Q: What Sommerfeld coefficient has been measured for Li2Pd3B?
A: 8.28 mJ/(mol K²).

Task: give the experimental result for Au (data include lower temperatures than earlier work).
Answer: Sommerfeld coefficient 0.6911 mJ/(mol K²)

Task: give the experimental result for Sb.
Answer: Sommerfeld coefficient 0.12 mJ/(mol K²)

Task: give the experimental result for U.
Answer: Sommerfeld coefficient 10.3 mJ/(mol K²)

Q: What Sommerfeld coefficient has been measured for Ti?
A: 3.4 mJ/(mol K²).

Q: What Sommerfeld coefficient has been measured for VC0.84 (Fm-3m, B1 (NaCl type))?
A: 3 mJ/(mol K²).

Q: What Sommerfeld coefficient has been measured for TaNb2HfZrTi (Im-3m, polycrystal, bcc)?
A: 44.52 mJ/(mol K²).

Task: give the experimental result for LaAg (Pm-3m, CsCl type).
Answer: Sommerfeld coefficient 7.7 mJ/(mol K²)

Task: give the experimental result for Ti0.6906Nb0.3094 (Im-3m, bcc, beta-annealed and quenched).
Answer: Sommerfeld coefficient 10.39 mJ/(mol K²)

Q: What Sommerfeld coefficient has been measured for La0.75Ce0.25Pd3 (Pm-3m, AuCu3 type, fit including spin-fluctuation T^2 ln T term)?
A: 107.92 mJ/(mol K²).

Task: give the experimental result for Cs.
Answer: Sommerfeld coefficient 3.22 mJ/(mol K²)

Task: give the experimental result for Co0.86Zr0.14 (amorphous).
Answer: Sommerfeld coefficient 5.3 mJ/(mol K²)

Q: What Sommerfeld coefficient has been measured for NpSn3 (paramagnetic state)?
A: 242 mJ/(mol K²).

Q: What Sommerfeld coefficient has been measured for La (P63/mmc, dhcp)?
A: 10 mJ/(mol K²).

Q: What Sommerfeld coefficient has been measured for Ba0.6K0.4BiO3 (normal state, observed above Tc)?
A: 1.5 mJ/(mol K²).

Task: give the experimental result for Ti0.4V0.6 (Im-3m, bcc).
Answer: Sommerfeld coefficient 10.6 mJ/(mol K²)